DFT results

Task: estimate the r²SCAN result for TaMoN<sub>2</sub> in P3m1.
Answer: unit-cell volume (Z = 8) 333.8 Å³

Q: What does PET-OMAD-S (machine-learned potential) give for Mg<sub>2</sub>Y<sub>6</sub>Ga<sub>3</sub>Si in I4mm?
A: The unit-cell volume (Z = 2) is 555.0 Å³.

Q: What does TPSS give for HgZnSeTe in R3m?
A: The unit-cell volume (hexagonal axes, 12 atoms) is 354.0 Å³.

Task: estimate the LDA result for CsUCuSe3 in Cmcm.
Answer: unit-cell volume 641.7 Å³ and number of atoms in the cell 24

Task: estimate the r²SCAN result for ZnMo<sub>2</sub>O<sub>7</sub> in C2/c.
Answer: unit-cell volume 464.8 Å³ and number of atoms in the cell 40

Q: What does r²SCAN+rVV10 give for cinnabar HgTe in P3<sub>1</sub>21?
A: The unit-cell volume is 185.0 Å³ and the number of formula units Z is 3.

Q: What does HSE06 give for half-Heusler LiZnAs in F-43m?
A: The unit-cell volume is 208.8 Å³ and the number of formula units Z is 4.

Q: What does r²SCAN+U give for AgMnF5 in C2/c?
A: The unit-cell volume (28 atoms) is 398.4 Å³.

Q: What does GGA-PBEsol give for Ta<sub>4</sub>AgPd<sub>5</sub> in Cmmm?
A: The unit-cell volume (Z = 2) is 315.5 Å³.

Task: estimate the r²SCANh result for LaBi<sub>7</sub>Ti<sub>16</sub>O<sub>44</sub> in P1.
Answer: unit-cell volume (68 atoms) 824.8 Å³

Task: estimate the r²SCAN result for Nb(BF<sub>4</sub>)F<sub>4</sub> in Imm2.
Answer: unit-cell volume (Z = 2) 278.2 Å³

Task: estimate the r²SCAN result for defect stannite CdIn<sub>2</sub>Te<sub>4</sub>.
Answer: unit-cell volume 506.2 Å³, number of formula units Z 2 and volume per atom 36.16 Å³

Task: estimate the MS2 result for NbMo in Cmmm.
Answer: unit-cell volume (Z = 2) 66.67 Å³ and volume per atom 16.67 Å³

Task: estimate the r²SCAN+rVV10 result for TiNb<sub>3</sub>Te<sub>3</sub>I<sub>5</sub> in Cm.
Answer: unit-cell volume 702.0 Å³ and number of formula units Z 2

Q: What does r²SCAN give for PdPtH6 in R-3?
A: The unit-cell volume (hexagonal axes) is 205.0 Å³ and the number of atoms in the cell is 24.

Task: estimate the PET-OMat-S (machine-learned potential) result for AgHgAsS3 in Cc.
Answer: unit-cell volume (Z = 4) 566.8 Å³

Q: What does PET-OMAD-S (machine-learned potential) give for NiGa in R-3m?
A: The unit-cell volume (hexagonal axes) is 71.33 Å³ and the number of atoms in the cell is 6.

Task: estimate the r²SCAN result for IrCo<sub>2</sub>NiSi<sub>8</sub> in C2/m.
Answer: unit-cell volume (Z = 2) 317.7 Å³ and volume per atom 13.24 Å³

Q: What does r²SCAN give for K<sub>2</sub>BiRuO<sub>6</sub> in Fm-3m (remark: doubtful)?
A: The unit-cell volume is 585.6 Å³ and the number of atoms in the cell is 40.

Q: What does r²SCAN give for Mn<sub>7</sub>Pd in Im-3m?
A: The unit-cell volume (Z = 2) is 249.0 Å³.

Task: estimate the GGA-PBEsol result for Co8TiS8 in Fm-3m.
Answer: unit-cell volume (68 atoms) 959.5 Å³

Task: estimate the GGA-PBE result for cubic Hf<sub>3</sub>N<sub>4</sub> in I-43d.
Answer: unit-cell volume (Z = 4) 305.5 Å³

Q: What does GGA-PBEsol give for Zn<sub>2</sub>HfSnO<sub>6</sub> in P2<sub>1</sub>/c?
A: The unit-cell volume (20 atoms) is 222.3 Å³.

Q: What does r²SCAN give for tetragonal WB?
A: The unit-cell volume is 165.4 Å³ and the number of formula units Z is 8.